{"formula": "amorphous B2Ca2O5/4H-SiC interface", "xc": "r2SCAN", "remark": "a learned potential made the glass", "insulator density [g/cm³]": 2.37, "insulator's optical permittivity": 2.52}